{"formula": "Bi2In2GaSbSe9", "sg": "Cm", "xc": "r²SCAN+D3(BJ)", "unit cell volume (Z = 2) [Å³]": 795.5, "volume per atom [Å³]": 26.52}
{"formula": "Li3PS3O", "sg": "Cm", "xc": "r²SCAN", "unit cell volume (Z = 2) [Å³]": 271.2}